Compound, Symmetry, Theory, Remark, Total magnetic moment [μB/formula unit]
Ti4CN, P2_1/c, r²SCAN, -, 0.00
CaGeN2, Pna2_1, r²SCAN, -, 0.00
Ta5TiC6, C2/m, r²SCAN, -, 0.00
CrBe2KF8, R-3, r²SCAN+U, -, 3.0
Ni2MgRb3F9, P6_3/mmc, r²SCAN, another spin order may be lower, 4.00
HfP4O12, Pbcn, r²SCAN, -, 0.00
CaSrB12O8N8, C2, HSE06, -, 0.00
MgCa2Cl6, C2/m, r²SCAN+rVV10, -, 0.00
CsReH2Br8, C2/m, r²SCAN+rVV10, -, 2.00
Fe5TiO8, R-3m, r²SCAN, -, 3.14
Pu2Rh2In, P4/mbm, r²SCAN, -, 10.03
KLiWO4, P63, r²SCAN, -, 0.00
Tl2Sb, I4/mcm, r²SCAN, -, 0.00
4Hb-TaS2, -, r²SCAN+rVV10, the magnetic order is undecided, 0.00
Cs3SeS2, P-62m, r²SCAN+rVV10, -, 0.00
ZnFe3V2, P4/mmm, r²SCAN, -, 0.00
FeNi5Al2, I4/mmm, r²SCAN, another spin order may be lower, 4.2
VPaO5, Pbcm, r²SCAN, -, 0.00
Sn2SbTe, R-3m, r²SCAN, -, 0.00
CsNb2W6O26N, R3, r²SCAN+U, -, 0.00
C15 LuFe2, Fd-3m, PBE+D3, -, 2.89
CsLi2FeF6, I4mm, r²SCAN+U, -, 0.00
VPt3Se8, P2/m, r²SCAN+rVV10, another spin order may be lower, 1.64
InMgO2, I4/mmm, r²SCAN, -, 0.00
GaFeN2, I-42d, r²SCAN, -, 0.00
AgTaO3, R3c, PBE, -, 0.00
CrTiO3, R3c, PBE, -, 2.0
NbReIrGa, F-43m, r²SCAN, -, 0.00
MnAg2SiSe4, I-42m, r²SCAN+rVV10, -, 0.00
PdY3, Pnma, r²SCAN, -, 0.7
Co23OsPt8, Amm2, r²SCAN, -, 46.90
La2AuI2, R-3m, r²SCAN+D3, -, 0.76